| Formula | Space group | Case | Theory | Remark | Result |
|---|---|---|---|---|---|
| Cd3Nb | Pm-3m | on the lattice of NbIr3 | LDA | - | electronic DOS in a window of about ±0.2 eV centered on the Fermi energy 0.292 states/eV per atom; average vF 6.162 10⁵ m/s |
| Mn5Pd | P-3m1 | - | HSE06 | doubtful | electronic DOS in a window of about ±0.2 eV centered on the Fermi energy 0.791 states/eV per atom |
| IrNiCuAl3 | P4mm | - | rev-vdW-DF2 | - | electronic DOS in a window of about ±0.2 eV centered on the Fermi energy 0.243 states/eV per atom |
| AlHf4O2Zn | P-6m2 | - | LDA (VWN) | - | electronic DOS in a window of about ±0.2 eV centered on the Fermi energy 0.750 states/eV per atom |
| HfTi3Zn4 | I4/mmm | - | HSE06 | - | electronic DOS in a window of about ±0.2 eV centered on the Fermi energy 0.590 states/eV per atom |
| Hf3P4Ti | - | film with its surfaces parallel to the (11-20) planes, about 7 Å thick, with Sb for the outermost P | vdW-DF3-opt2 | - | electronic DOS in a window of about ±0.2 eV centered on the Fermi energy 0.674 states/eV per atom |
| Al2Fe3Ga | P4/mmm | - | HSE06 | doubtful: it relaxed to a cell whose proportions differ from the given one's by over 8% | electronic DOS in a window of about ±0.2 eV centered on the Fermi energy 0.257 states/eV per atom; spin polarization around the Fermi energy -27.49 %; largest atomic spin magnetic moment 2.882 μ_B |
| MgNTi3 | Pm-3m | - | N12 | - | electronic DOS in a window of about ±0.2 eV centered on the Fermi energy 0.619 states/eV per atom; Drude plasma energy ħω_p averaged over directions 3.068 eV; direction-averaged ρλ 15.71 10⁻¹⁶ Ω m² |
| AlPt2Ti | P4/mmm | - | r2SCAN | - | electronic DOS in a window of about ±0.2 eV centered on the Fermi energy 0.673 states/eV per atom; average vF 3.710 10⁵ m/s |
| AuGeLa2 | Fm-3m | on the lattice of La2ZnGe | MS2 | - | electronic DOS in a window of about ±0.2 eV centered on the Fermi energy 1.127 states/eV per atom; average vF 2.551 10⁵ m/s |
| Hf2ZrVN4 | R3m | - | r2SCAN+SOC | - | electronic DOS in a window of about ±0.2 eV centered on the Fermi energy 0.465 states/eV per atom |
| CuMoPt | P-6m2 | - | HSE06 | - | electronic DOS in a window of about ±0.2 eV centered on the Fermi energy 0.308 states/eV per atom; average vF 5.862 10⁵ m/s; Voigt–Reuss–Hill shear modulus 106.1 GPa; Hill-averaged Young's modulus 279.6 GPa; elastic constant C11 432.5 GPa; elastic constant C12 207.2 GPa |
| V3B4 | Immm | -3% uniaxial strain along [001] | r2SCAN | - | electronic DOS in a window of about ±0.2 eV centered on the Fermi energy 0.379 states/eV per atom; strain energy 16.04 meV atom⁻¹; uniaxial stress (tension positive) -20.47 GPa |
| B3V | C2/m | (001)-oriented surface, 16.5 Å film | r2SCAN+rVV10 | - | electronic DOS in a window of about ±0.2 eV centered on the Fermi energy 0.357 states/eV per atom |
| Nb3Ru | Fm-3m | - | SCAN | - | electronic DOS in a window of about ±0.2 eV centered on the Fermi energy 0.564 states/eV per atom; average vF 5.521 10⁵ m/s |
| infinite-layer SrCuO2 | P4/mmm | +2.25% uniaxial strain along [100] | LDA | - | electronic DOS in a window of about ±0.2 eV centered on the Fermi energy 0.186 states/eV per atom; average vF 6.543 10⁵ m/s |
| 1T-Te2Ti | P-3m1 | +1.5% shear strain between [1-100] and [11-20] | LDA+SOC | - | electronic DOS in a window of about ±0.2 eV centered on the Fermi energy 0.531 states/eV per atom; average vF 3.791 10⁵ m/s |
| GeMg3Sc2 | Pm | - | rev-vdW-DF2 | - | electronic DOS in a window of about ±0.2 eV centered on the Fermi energy 0.907 states/eV per atom |
| Ir2TiWY | I-4m2 | - | LDA | - | electronic DOS in a window of about ±0.2 eV centered on the Fermi energy 0.659 states/eV per atom |
| GaZr2 | P6_3/mmc | (11-20)-oriented surface, 9.6 Å film | HSE12s | - | electronic DOS in a window of about ±0.2 eV centered on the Fermi energy 0.851 states/eV per atom |
| Ba2O6RuSr | Fm-3m | - | revTPSS | - | electronic DOS in a window of about ±0.2 eV centered on the Fermi energy 0.496 states/eV per atom; spin polarization around the Fermi energy 97.73 %; largest atomic spin magnetic moment 1.292 μ_B |
| LaPdP | P63/mmc | - | r2SCAN | - | electronic DOS in a window of about ±0.2 eV centered on the Fermi energy 0.220 states/eV per atom; Voigt–Reuss–Hill shear modulus 47.30 GPa; Hill-averaged Young's modulus 124.0 GPa; elastic constant C11 196.8 GPa; elastic constant C12 90.91 GPa; elastic constant C13 70.46 GPa |
| C2Ge3Si5 | R3m | at 4 GPa | LDA | - | electronic DOS in a window of about ±0.2 eV centered on the Fermi energy 0.160 states/eV per atom |
| AgHg2Ga | R3m | - | HSE06 | - | electronic DOS in a window of about ±0.2 eV centered on the Fermi energy 0.282 states/eV per atom; average vF 9.542 10⁵ m/s |